Calculated properties

Calculations on Zr on Sc's site in wolframite-type ScNbO4 (P2/c) with r²SCAN with HSE06 band edges (remark: further charges may be stable) yield a transition level above valence band (+1/0) of 4.44 eV.
Calculations on hole-type charge carriers in orthorhombic SrCaMgSbP (Cmc2_1) with HSE06 + SOC yield a Seebeck coefficient at 600 K (doping 1e+18 per cm³) of 589 μV/K, a Seebeck coefficient at 600 K (doping 1e+19 per cm³) of 392 μV/K, a Seebeck coefficient at 600 K (doping 1e+20 per cm³) of 206 μV/K and a Seebeck coefficient at 600 K (doping 1e+21 per cm³) of 70 μV/K.
Calculations on trigonal Cs2LiCrH6 (P-3m1) (spins alternating (10-10) planes) with SOGGA yield a volume of 16.1 Å³/atom.
Calculations on monoclinic C13H12F3NO2 (P2_1) with r²SCAN+rVV10 shifted to the HSE06 gap yield a refractive index at 589 nm (nearly perpendicular to the bc plane) of 1.59, a refractive index at 589 nm (along b) of 1.71 and a refractive index at 589 nm (at 3° from c) of 1.85.
With r²SCAN, we obtain for hexagonal YPdIn (P-62m) a resistivity times mean free path along worst axis of 25.5 ×10⁻¹⁶ Ω m².
Calculations on rhombohedral Ba2Cd3Ag (R-3m) with SevenNet-l3i5 (machine-learned potential) yield a lowest optical phonon at the zone centre (negative if imaginary) of 19.22 cm⁻¹.
Calculations on the (011) surface plane of orthorhombic Ba2SrPt (Pnna) (terminated by half a plane of Sr over Ba) with r²SCAN yield an outer atoms move out from slab middle (Sr) of -0.18 Å.
With r²SCAN, we obtain for cubic MoMnFeAl (F-43m) a bulk over shear modulus of 1.63, a longitudinal sound speed of 6.14 km/s, a transverse sound speed of 3.57 km/s, a mean sound speed of 3.96 km/s, a Debye temperature of 496 K and a minimum lattice thermal conductivity of 1.3 W/(m K).